We ran HSE on Rb2SnSi3O9 (P63/m) and found that its calculated VBM–CBM gap is 5.94 eV.
When YbRhIn5 (P4/mmm) is calculated with r²SCAN, the E_form is -0.52 eV atom⁻¹.